Crystal, Space group, System, Method, Remark, Most negative thermodynamically stable charge state [e]
bixbyite In2O3, Ia-3, Mo on In's site next to interstitial F, HSE06, shallow levels aren't counted, 0
alpha-quartz SiO₂, No. 154, (Al_Si–Hᵢ) defect complex, HSE06, Al_Si–H_i(-2) is lower with its parts further apart; shallow levels aren't counted, -2
hexagonal La2O3, P-3m1, N on O's site next to Y on La's site, HSE06, shallow levels aren't counted, -1
m-HfO₂, -, (In_Hf–Mg_Hf) defect complex, HSE06, shallow levels aren't counted, -3
ZrHfO₄, No. 7, "(Sc_Hf–W_Hf) defect complex, alloy with ordered site occupancy", HSE06, some electrons of Sc_Hf–W_Hf(-5) may be the host's own; shallow levels aren't counted, -5